First-principles data

Formula, Symmetry, Functional, Remark, Result
Sc2(SeO3)3, P63/m, r2SCAN+rVV10, -, net moment per formula unit 0.00 μB
AuSb4Te7, P-3m1, r2SCAN+D4, -, magnetic moment per formula unit 0.00 μB
Li4Ca3Si2N6, P-1, DFT-r2SCAN, -, total spin moment per formula unit 0.00 μB
HfZr3Co4Pt4In4, P-43m, PBEsol+SOC, another spin order may be lower, net magnetic moment 5.51 μB per formula unit